Formula  Space group  Case  Method  Average electron effective mass [m_e]  experiment
MgCd₃Zn₂Te₆  P3m1  -  WC  0.08  -
CuGaSi2O6  R3  +2% biaxial strain in the (0001) plane, other dimensions held  r2SCAN  0.35  -
Zn₂Cd₄SeTe₅  P3m1  -  r2SCAN  0.10  -
cadmium indium selenide (CdIn₂Se₄)  I-42m  -  r2SCAN+rVV10  0.14  CdIn2Se4 (α, P-42m): electron mass = 0.15 m_e (300 K, thermoelectric power)